First-principles data

## Bi1 O6 Sb1 W1 (C2)
r2SCAN meta-GGA results
calculated non-polar reference's band gap: 0.74 eV

## Au2 Ca1 Sc1 Si2 (P-6m2)
r2SCAN meta-GGA results
states at the Fermi level: 0.45 per eV per atom

## monoclinic HfO<sub>2</sub> (P2<sub>1</sub>/c), titanium atom occupying a hafnium lattice site paired with a barium atom occupying a hafnium lattice site
r2SCAN meta-GGA results
binding energy (positive if they attract) (Ba_Hf(-2) + Ti_Hf(0) → Ba_Hf–Ti_Hf(-2)): 0.73 eV
binding energy (positive if they attract) (Ba_Hf(-2) + Ti_Hf(-1) → Ba_Hf–Ti_Hf(-3)): 0.04 eV

## Hf<sub>2</sub>AlC MAX phase
TM results
energy of formation: -0.77 eV/atom

## C<sub>14</sub>H<sub>8</sub>Cu<sub>2</sub>N<sub>6</sub>O (C2/c)
r²SCAN+rVV10 results
field gradient Vzz (Cu): -6.89 ×10²¹ V/m²
field gradient's asymmetry (Cu): 0.83
quadrupole coupling size (Cu): 36.6 MHz
highest NQR line (Cu): 20.3 MHz
field gradient Vzz (O): 13.2 ×10²¹ V/m²
field gradient's asymmetry (O): 0.15

## Co2 Cr1 Mn1 (I4/mmm)
r²SCAN + spin-orbit coupling results
orbital moments (spins along c, Co): 0.057 μB
orbital moments (spins along a, Co): 0.058 μB

## Ir3 K2 O9 (I23)
r2SCAN meta-GGA results
states at the Fermi level per eV per atom of its element (Ir 5d): 0.54
states at the Fermi level per eV per atom of its element (O 2p): 0.17

## Cu1 Ge1 Pa1 (P-6m2)
r2SCAN meta-GGA results
colour CIELAB (L*): 76
colour CIELAB (a*): 6
colour CIELAB (b*): 5
colour CIELAB (C*): 8

## O8 Sc3 Y1 (Cm), under biaxial strain of -0.8% in the (010) plane
r²SCAN0 results
calculated smallest direct gap: 6.692 eV

## P7 Rh12 Sc2 (P-6)
r2SCAN meta-GGA results
plasma frequency: 2.20 eV
rms Fermi velocity: 2.17 ×10⁵ m/s
resistivity times mean free path: 25.1 ×10⁻¹⁶ Ω m²
lowest plasma frequency: 1.82 eV
highest plasma frequency: 2.82 eV
resistivity times mean free path along best axis: 15.2 ×10⁻¹⁶ Ω m²

## B2 Cs1 H8 Tl1 (R-3m)
HSE06 hybrid DFT results
calculated least direct gap: 5.63 eV
calculated band gap with spin-orbit coupling: 5.21 eV
calculated least direct gap with spin-orbit coupling: 5.21 eV

## Hf1 O5 Sc2 (Cmcm), gap: G0W0, wavelength: 355, thickness: 500
r²SCAN with independent particles and G0W0's gap results
spread of the onset of absorption between polarisations: 0.19 eV
absorption coefficient at 355 nm: 0.00 per μm
limiting solar efficiency of a film 500 nm thick: 0.0 %
electronic permittivity by independent particles: 3.46
Abbe number: 54.0

## As1 Ge1 S1 (Pnna)
HSE06 hybrid DFT results
calculated least direct gap: 2.77 eV
calculated band gap with spin-orbit coupling: 2.58 eV

## InMo2N3 (P-6m2)
r2SCAN meta-GGA results
density: 8.17 g/cm³
cohesive energy: 5.13 eV/atom
states at Fermi level: 0.19 per eV per atom

## Ba1 Cl6 Mg1 Rb2 (P2<sub>1</sub>/c)
r²SCAN+rVV10 results
nearest neighbours (Mg–Cl): 2.50 Å
nearest neighbours (Ba–Cl): 3.00 Å
nearest neighbours (Rb–Cl): 3.26 Å

## Co1 Cu2 Ru2 (Immm)
DFT (PBEsol) results
remark: without LO-TO splitting
top optical phonon: 253 cm-1

## Mo1 Np1 O6 Sr2 (P2<sub>1</sub>/c)
r²SCAN+U results
site moments (Np): 1.97 μB
site moments (Mo): 1.67 μB

## alpha-Sm (R-3m)
r2SCAN meta-GGA results
density: 7.25 g/cm³
states at Fermi level: 1.07 per eV per atom
experiment: density = 7.54 g/cm³ (α, 293 K)

## Dy3 Er1 Na4 Se8 (R-3m)
r²SCAN+rVV10 shifted to the HSE06 gap results
remark: 4f levels left out
calculated onset above band gap: 0.95 eV
onset of direct absorption at 10 per μm: 3.65 eV
direct absorption at 589 nm: 0.00 per μm
efficiency of an ideal solar cell 0.5 μm thick by direct absorption: 0.8 %

## As1 S2 Se3 Sn6 (C2/m)
r²SCAN+rVV10 results
plasma frequency: 3.63 eV
rms Fermi velocity: 6.86 ×10⁵ m/s
resistivity times mean free path: 27.0 ×10⁻¹⁶ Ω m²
lowest plasma frequency: 3.37 eV
highest plasma frequency: 3.88 eV
resistivity times mean free path along best axis: 23.6 ×10⁻¹⁶ Ω m²

## HfMn (Fd-3m)
r2SCAN meta-GGA results
electrons per atom (filled shells, Hf 5d): 3.1
band centre from the Fermi level (filled shells, Hf 5d): -1.75 eV
electrons per atom (filled shells, Mn 3d): 5.7
band centre from the Fermi level (filled shells, Mn 3d): -2.68 eV

## Ca3NF3 (Pm-3m), at 600 K
r2SCAN meta-GGA results
median free path (heat carriers): 13 nm
median speed (heat carriers): 3.9 km/s
median lifetime (heat carriers): 3.9 ps

## In4 Se7 Sn1 (Pmn2<sub>1</sub>)
r²SCAN+rVV10 shifted to the HSE06 gap results
calculated onset above band gap: 0.07 eV
onset of direct absorption at 10 per μm: 2.67 eV
direct absorption at 589 nm: 0.00 per μm
efficiency of an ideal solar cell 0.5 μm thick by direct absorption: 14.7 %

## Al1 La2 O6 V1 (P2<sub>1</sub>/c)
r²SCAN+U results
mean phonon frequency (La): 130 cm-1
mean phonon frequency (Al): 418 cm-1
mean phonon frequency (V): 322 cm-1
mean phonon frequency (O): 415 cm-1

## Mg1 P2 Sn1 (I-42d)
r2SCAN meta-GGA results
electron Frohlich coupling: 0.216
electron polaron binding: 9.5 meV
electron polaron mass: 0.18 m_e
hole Frohlich coupling: 0.376
hole polaron binding: 17 meV
mean longitudinal polar phonon: 44 meV

## Ag1 Pu1 Rb1 Se2 Te1 (P2<sub>1</sub>/m)
r²SCAN+rVV10 results
site moments (Te): -0.08 μB

## Ge2 P1 Pd8 (C2/m)
r2SCAN meta-GGA results
field gradient Vzz (Ge): -3.24 ×10²¹ V/m²
field gradient's asymmetry (Ge): 0.65
quadrupole coupling size (Ge): 15.4 MHz
highest NQR line (Ge): 2.47 MHz
field gradient Vzz (P): 1.31 ×10²¹ V/m²
field gradient's asymmetry (P): 0.16

## Co5 Rh1 Ti2 (I4/mmm), manganese atom occupying a cobalt lattice site (next to 8 Co and 4 Ti), substituted fraction x = 1/20
DFT (PBEsol) results
density of states within about 0.4 eV of the Fermi level: 1.298 states/eV per atom
largest spin moment on one atom: 2.507 μB

## BaAgBi<sub>0.233</sub>P<sub>0.767</sub> (P6<sub>3</sub>/mmc), random substitutional alloy
HSE06 hybrid DFT results
calculated least direct gap: 0.84 eV

## Ba6 F26 Mg7 (Immm)
r2SCAN meta-GGA results
remark: without LO-TO splitting
top optical phonon: 554 cm-1

## WSi2O6 (C2/c)
r²SCAN+U and HSE06 results
highest polar longitudinal frequency: 1217 cm-1

## Ge2 In1 Sc1 Se5 (P3m1), cell parameters taken from ScGe<sub>2</sub>BiSe<sub>5</sub>
HSE06 hybrid DFT results
density of states within about 0.2 eV of the Fermi level: 0.267 states/eV per atom